Simulation summary

According to DFT (PBEsol), Ba2YTaF12 (C222) has a volume of the conventional unit cell (Z = 2) of 490.1 Å³. According to HSE06 hybrid DFT, CsRbKIrBr6 (F-43m) has a volume of the conventional unit cell (Z = 4) of 1421 Å³ and a volume per atom of 35.53 Å³.